{"compound": "Y6Sn2BiTe3", "space_group": "#12", "method": "r2SCAN+rVV10", "states at the Fermi level [per eV per atom]": 0.20}
{"compound": "NbMo4Ir5", "space_group": "P4/mmm", "method": "DFT (r2SCAN)", "states at the Fermi level [per eV per atom]": 0.55}
{"compound": "Fe7Al12", "space_group": "#2", "method": "DFT (r2SCAN)", "states at the Fermi level [per eV per atom]": 0.38}
{"compound": "HfAu2Zn3", "space_group": "P6/mmm", "method": "DFT (r2SCAN)", "states at the Fermi level [per eV per atom]": 0.31}
{"compound": "CaNiRuGe2", "space_group": "#119", "method": "DFT (r2SCAN)", "states at the Fermi level [per eV per atom]": 0.32}
{"compound": "Sr3InO", "space_group": "#12", "method": "r2SCAN+rVV10", "states at the Fermi level [per eV per atom]": 0.32}
{"compound": "Nb14IrPt", "space_group": "Cmmm", "method": "DFT (r2SCAN)", "states at the Fermi level [per eV per atom]": 0.83}
{"compound": "Y4MgPd5", "space_group": "#123", "method": "DFT (r2SCAN)", "states at the Fermi level [per eV per atom]": 0.46}
{"compound": "Y5InTe4", "space_group": "#87", "method": "r2SCAN+rVV10", "states at the Fermi level [per eV per atom]": 0.37}
{"compound": "Rh4AgZn5", "space_group": "#123", "method": "DFT (r2SCAN)", "states at the Fermi level [per eV per atom]": 0.34}
{"compound": "SrCa2YAu4", "space_group": "R-3m", "method": "DFT (r2SCAN)", "states at the Fermi level [per eV per atom]": 0.60}
{"compound": "W3Ir5", "space_group": "#65", "method": "DFT (r2SCAN)", "states at the Fermi level [per eV per atom]": 0.57}
{"compound": "Mg17PdAl11", "space_group": "#8", "method": "DFT (r2SCAN)", "states at the Fermi level [per eV per atom]": 0.34}
{"compound": "SrLaAuGe", "space_group": "#216", "method": "DFT (r2SCAN)", "states at the Fermi level [per eV per atom]": 0.055}
{"compound": "Nb4Ni2In5", "space_group": "#10", "method": "DFT (r2SCAN)", "states at the Fermi level [per eV per atom]": 0.47}
{"compound": "WNi5Ir6", "space_group": "#71", "method": "DFT (r2SCAN)", "states at the Fermi level [per eV per atom]": 0.86}
{"compound": "half-Heusler NbCoSb", "space_group": "F-43m", "method": "DFT (r2SCAN)", "states at the Fermi level [per eV per atom]": 1.14}
{"compound": "CaIrZnIn", "space_group": "C2/m", "method": "DFT (r2SCAN)", "states at the Fermi level [per eV per atom]": 0.51}
{"compound": "Pt4AuP", "space_group": "#15", "method": "DFT (r2SCAN)", "states at the Fermi level [per eV per atom]": 0.42}
{"compound": "Y2Pd4CuSb3", "space_group": "#115", "method": "DFT (r2SCAN)", "states at the Fermi level [per eV per atom]": 0.46}
{"compound": "WMoC", "space_group": "#14", "method": "DFT (r2SCAN)", "states at the Fermi level [per eV per atom]": 0.50}
{"compound": "BaAlBi2", "space_group": "#63", "method": "r2SCAN+rVV10", "states at the Fermi level [per eV per atom]": 0.31}
{"compound": "Y3ZrFe8", "space_group": "#160", "method": "DFT (r2SCAN)", "states at the Fermi level [per eV per atom]": 0.61}
{"compound": "Pd2IrSe2", "space_group": "#72", "method": "DFT (r2SCAN)", "states at the Fermi level [per eV per atom]": 0.35}
{"compound": "Ta6W5Ge", "space_group": "Immm", "method": "DFT (r2SCAN)", "states at the Fermi level [per eV per atom]": 0.54}
{"compound": "La9AlSn2", "space_group": "#123", "method": "DFT (r2SCAN)", "states at the Fermi level [per eV per atom]": 1.25}
{"compound": "Y2IrGa3", "space_group": "P63/mmc", "method": "DFT (r2SCAN)", "states at the Fermi level [per eV per atom]": 0.24}
{"compound": "Ru2IrGa4", "space_group": "#139", "method": "DFT (r2SCAN)", "states at the Fermi level [per eV per atom]": 0.20}
{"compound": "Ba4AgZn3", "space_group": "#25", "method": "DFT (r2SCAN)", "states at the Fermi level [per eV per atom]": 0.94}
{"compound": "Cu2NiS3", "space_group": "#9", "method": "DFT (r2SCAN)", "states at the Fermi level [per eV per atom]": 0.63}
{"compound": "Au2MnSn", "space_group": "P4/mmm", "method": "DFT (r2SCAN)", "states at the Fermi level [per eV per atom]": 0.29}
{"compound": "RhBi2", "space_group": "#12", "method": "r2SCAN+rVV10", "states at the Fermi level [per eV per atom]": 0.51}